crystal  symmetry  theory  volume of the unit cell [Å³]  number of atoms in the cell
calcium copper oxychloride  I4/mmm, #139  MACE-MPA-0 (machine-learned potential)  237.2  14